crystal & symmetry & theory & calculated energy gap [eV] \\
\hline
GeSi2N2 & Cmc21 & r2SCAN meta-GGA & 1.35 \\